DFT results

TiCr₂RuC₂ (P6₃/mmc) | PBEsol+DMFT | γ 14.268 mJ/(mol K²)
WCo₂Ni (I-4m2) | PBEsol+DMFT | γ 16.484 mJ/(mol K²)
VIr3 (Pm-3m), (311) surface, 3.4 Å film | PBEsol+DMFT | γ 19.072 mJ/(mol K²)
Zr2VSb (P4/mmm), on the lattice of Zr2NbSb | PBEsol+DMFT | γ 13.132 mJ/(mol K²)
Rh₇Ge (Pmm2) | PBEsol+DMFT | γ 25.576 mJ/(mol K²)
VFeAs₂ (Pmc2₁) | PBEsol+DMFT | γ 44.00 mJ/(mol K²)
NiAu₃ (I4/mmm) | PBEsol+DMFT | γ 9.844 mJ/(mol K²)
VNiIrPt (Pmmm) | PBEsol+DMFT | γ 13.704 mJ/(mol K²)